DFT results

r²SCAN predicts that matlockite lead chlorofluoride has an electron mass (in the ab plane) of 0.54 m_e and an electron mass (along c) of 0.34 m_e.

HSE predicts that RbMgAgTe₂ (rubidium magnesium silver telluride) in I4̄m2, tetragonal (fixed CsMgAgTe₂ cell) has a calculated smallest direct gap of 2.227 eV.

r²SCAN gives SrPdAuGa₂ intermetallic in I4̄m2, tetragonal a mean Bader basin volume (Sr) of 18.8 Å³, a mean Bader basin volume (Pd) of 22.8 Å³, a mean Bader basin volume (Au) of 25.9 Å³ and a mean Bader basin volume (Ga) of 18.4 Å³.

evGW0@r2SCAN predicts that Al₆P₂AsSb₃ in P3m1, trigonal (fixed Ga₆P₂AsSb₃ cell) has a calculated band gap of 1.1 eV.